Calculated properties

Crystal & Symmetry & System & Method & Remark & Result \\
\hline
PoCl & C2/m & (001) biaxial strain, ε = +1.5% & HSE06+D3(BJ) & - & calculated band gap 0.97 eV \\
Ag$_3$Na$_2$Cl$_8$ & C2/m & - & r²SCAN+rVV10 & - & calculated band gap 0.00 eV \\
Pt$_2$Mn & Immm & - & PBEsol & not the ground state & bulk modulus 212 GPa \\
SnCa$_3$Se$_4$ & P4/mmm & - & MACE-MPA-0 (machine-learned potential) & - & bulk modulus 47 GPa \\
Re$_2$Mn$_4$Fe$_8$Si$_4$Bi$_5$ & Cmmm & - & r2SCAN & - & density 9.68 g/cm³; energy above competing phases 303 meV/atom; cohesive energy 4.03 eV/atom; states at Fermi level 0.48 per eV per atom \\
ilmenite-type MgGeO$_3$ & - & - & PBEsol & - & shear modulus (Hill average) 99.78 GPa; Young's modulus (Hill average) 252.2 GPa; elastic constant C11 357.1 GPa; elastic constant C12 138.1 GPa; elastic constant C13 84.39 GPa; elastic constant C33 291.7 GPa \\
NiZnScMg & F$\bar{4}$3m & - & HSE06 & - & calculated band gap 0.00 eV \\
Rb$_2$SbF$_5$ & Cmcm & - & r2SCAN & - & formation energy -2.83 eV per atom \\